- Cu1 S1 Se2 Sr1 Y1 (space group Cmcm), at 300 K: DFT (r2SCAN) frequency below which heat is carried in 100 nm grains (50%) 57 cm-1, frequency below which heat is carried in 100 nm grains (90%) 154 cm-1
- Fe2 O5 Pd1 (space group C2/c), at 300 K: r2SCAN+U frequency below which heat is carried in 100 nm grains (50%) 97 cm-1, frequency below which heat is carried in 100 nm grains (90%) 240 cm-1
- Y3MnAlS7 (space group P63), at 300 K: DFT (r2SCAN) frequency below which heat is carried in 100 nm grains (50%) 49 cm-1, frequency below which heat is carried in 100 nm grains (90%) 128 cm-1
- full-Heusler Fe2TaAl (space group Fm-3m), at 600 K: DFT (r2SCAN) frequency below which heat is carried in 100 nm grains (50%) 116 cm-1, frequency below which heat is carried in 100 nm grains (90%) 275 cm-1
- Cr1 Mn2 Se6 (space group C2/m), at 600 K: r2SCAN+rVV10 frequency below which heat is carried in 100 nm grains (50%) 62 cm-1, frequency below which heat is carried in 100 nm grains (90%) 108 cm-1
- scandium(III) telluride (space group Fddd), at 300 K: r2SCAN+rVV10 frequency below which heat is carried in 100 nm grains (50%) 44 cm-1, frequency below which heat is carried in 100 nm grains (90%) 122 cm-1
- MgCdTe2 (space group P-4m2), at 300 K: r2SCAN+rVV10 frequency below which heat is carried in 100 nm grains (50%) 37 cm-1, frequency below which heat is carried in 100 nm grains (90%) 82 cm-1
- Al1 O5 Sc1 Sr2 (space group Ima2), at 300 K: DFT (r2SCAN) frequency below which heat is carried in 100 nm grains (50%) 106 cm-1, frequency below which heat is carried in 100 nm grains (90%) 426 cm-1
- strontium phosphide (space group Ia-3), at 600 K: r2SCAN+rVV10 frequency below which heat is carried in 100 nm grains (50%) 39 cm-1, frequency below which heat is carried in 100 nm grains (90%) 84 cm-1
- Co2 In1 O6 Sn1 (space group R3), at 300 K: r2SCAN+U frequency below which heat is carried in 100 nm grains (50%) 90 cm-1, frequency below which heat is carried in 100 nm grains (90%) 174 cm-1
- InHfTaO6 (space group P-31c), at 600 K: DFT (r2SCAN) frequency below which heat is carried in 100 nm grains (50%) 82 cm-1, frequency below which heat is carried in 100 nm grains (90%) 266 cm-1
- In2Si2O7 (space group Fd-3m), at 300 K: DFT (r2SCAN) frequency below which heat is carried in 100 nm grains (50%) 140 cm-1, frequency below which heat is carried in 100 nm grains (90%) 553 cm-1
- Ba2CaC6O6N6 (space group R-3), at 600 K: DFT (r2SCAN) frequency below which heat is carried in 100 nm grains (50%) 62 cm-1, frequency below which heat is carried in 100 nm grains (90%) 172 cm-1
- Bi2 Co1 O6 Sn1 (space group P21/c), at 300 K: r2SCAN+U frequency below which heat is carried in 100 nm grains (50%) 86 cm-1, frequency below which heat is carried in 100 nm grains (90%) 350 cm-1
- Ca8P5Cl (space group I-4), at 300 K: DFT (r2SCAN) frequency below which heat is carried in 100 nm grains (50%) 71 cm-1, frequency below which heat is carried in 100 nm grains (90%) 228 cm-1
- Ag2 In1 S4 Sc1 (space group I-4), at 300 K: DFT (r2SCAN) frequency below which heat is carried in 100 nm grains (50%) 25 cm-1, frequency below which heat is carried in 100 nm grains (90%) 97 cm-1
- aluminum monoxycarbide (space group I-42d), at 300 K: DFT (r2SCAN) frequency below which heat is carried in 100 nm grains (50%) 208 cm-1, frequency below which heat is carried in 100 nm grains (90%) 357 cm-1
- O6 P1 Sr1 V1 (space group P21/c), at 300 K: DFT (r2SCAN) frequency below which heat is carried in 100 nm grains (50%) 63 cm-1, frequency below which heat is carried in 100 nm grains (90%) 195 cm-1
- CuNi9O10 (space group P-1), at 300 K: r2SCAN+U frequency below which heat is carried in 100 nm grains (50%) 120 cm-1, frequency below which heat is carried in 100 nm grains (90%) 248 cm-1
- bismuth titanate (space group Cc), at 300 K: DFT (r2SCAN) frequency below which heat is carried in 100 nm grains (50%) 105 cm-1, frequency below which heat is carried in 100 nm grains (90%) 464 cm-1
- NaSm3GeS7 (space group P63), at 600 K: DFT (r2SCAN) frequency below which heat is carried in 100 nm grains (50%) 44 cm-1, frequency below which heat is carried in 100 nm grains (90%) 114 cm-1
- Ag1 F6 Mg1 Zn1 (space group C2/c), at 300 K: DFT (r2SCAN) frequency below which heat is carried in 100 nm grains (50%) 64 cm-1, frequency below which heat is carried in 100 nm grains (90%) 179 cm-1
- Ge1 Pt1 Zr1 (space group F-43m), at 600 K: DFT (r2SCAN) frequency below which heat is carried in 100 nm grains (50%) 77 cm-1, frequency below which heat is carried in 100 nm grains (90%) 163 cm-1
- F6 O1 Sr4 (space group P42/nmc), at 300 K: DFT (r2SCAN) frequency below which heat is carried in 100 nm grains (50%) 67 cm-1, frequency below which heat is carried in 100 nm grains (90%) 151 cm-1